First-principles data

Crystal & Symmetry & System & Functional & Remark & Result \\
\hline
a-Ni$_{55}$Ir$_{18}$Ta$_{9}$P$_{18}$ & - & - & r2SCAN meta-GGA & a learned potential made the glass & isochoric specific heat capacity from harmonic phonons at 500 K 0.272 J/g·K; isochoric specific heat capacity from harmonic phonons at 600 K 0.275 J/g·K \\
Li$_{2}$BaSiO$_{4}$ & P6$_{3}$cm & - & r2SCAN meta-GGA & - & K/μ 1.97; longitudinal sound velocity v$_{L}$ 5.83 km/s; transverse sound velocity 3.21 km/s; average elastic wave velocity v$_{m}$ 3.58 km/s; Debye temperature (Θ$_{D}$) 458 K; κ$_{min}$ 1.3 W/mK \\
EuGe$_{3}$ & P6$_{3}$/mmc & - & r2SCAN meta-GGA & - & G 24.6 GPa; elastic modulus (E) 63.4 GPa; Poisson ratio 0.29; mass per unit volume 7.06 g/cm3; K 49.7 GPa; universal anisotropy index A^U 0.81 \\
Rb2KCoF6 & C2/m & - & r²SCAN+U & - & distance to the convex hull 0.0 meV atom⁻¹; mass per unit volume 3.71 g/cm3 \\
CS$_{2}$ & P4$_{2}$/mnm & at a pressure of 6 GPa & DFT-LDA & doubtful & hole eff. mass (directional harmonic avg.) 0.505 m_e \\
MoO$_{2}$(100) (P4$_{2}$/mnm) grown on Bi(01$\bar{1}$2) (R$\bar{3}$m) & - & - & r²SCAN+rVV10 & - & W$_{sep}$ 0.49 J/m²; shortest film–substrate distance 2.76 Å; ΔΦ (MoO$_{2}$ relative to Bi) 2.02 eV \\
Ti$_{7}$NbN$_{8}$ & R$\bar{3}$m & Bi incorporated on the Ti sublattice (site 1 of 4), 14.3% Bi substitution & SOGGA & - & near-Fermi-level density of states (DOS, window half-width ≈ 0.4 eV) 0.371 states/eV per atom \\
SrNi2Ge2 & I4/mmm & - & r2SCAN meta-GGA & - & incompressibility 71 GPa \\
Mg4Nb2O9 & P-3c1 & Al on Mg's site, site 4d at 1/3 2/3 0.31 & r²SCAN with HSE06 band edges & further charges may be stable & ε(+1/0) − E$_{v}$ 4.25 eV; E$_{c}$ − ε(+1/0) 1.02 eV \\
CrRhSnO6 & P42nm & (100) surface, ending in 3 O over CrRhSn & r2SCAN meta-GGA & - & outward displacement of the outermost O atoms relative to the slab centre 0.06 Å \\
Sc3Mg2Ga4 & C2/m & - & r2SCAN meta-GGA & - & E$_{f}$ -0.46 eV/atom \\
CaNiPd$_{2}$ & P4/mmm & - & DFT (PBEsol) & - & incompressibility 115 GPa \\
NiAlH6 & R-3 & - & PBEsol+DMFT & - & theoretical energy band gap 0.00 eV \\
FrAgCu$_{2}$Se$_{2}$ & C2/m & (010) plane strained biaxially by -1% & r2SCAN meta-GGA & - & theoretical energy band gap 1.87 eV \\
TmRh3C & Pm-3m & holes & HSE06 hybrid DFT & - & Seebeck coefficient (1e+18 cm⁻³ doping, 900 K) 9 μV K⁻¹; Seebeck coefficient (1e+19 cm⁻³ doping, 900 K) 10 μV K⁻¹; Seebeck coefficient (1e+20 cm⁻³ doping, 900 K) 16 μV K⁻¹; Seebeck coefficient (1e+21 cm⁻³ doping, 900 K) 77 μV K⁻¹ \\
In(NO$_{3}$)$_{3}$ & Cc & - & r2SCAN meta-GGA & - & mean In Bader volume 11.3 Å3; mean N Bader volume 5.7 Å3; mean O Bader volume 14.5 Å3 \\